When TlCuHfSe3 [Cmcm] is calculated with PET-OMAD-S (machine-learned potential), the lowest optical phonon at the zone centre (negative if imaginary) is 31.14 cm⁻¹, the mean linear thermal expansion coefficient at 300 K is 19.30 10⁻⁶/K, the mean Grüneisen parameter at 300 K is 1.378, the heat capacity at constant pressure at 300 K is 148.26 J/(mol K) and the entropy at 298.15 K is 266.40 J/(mol K).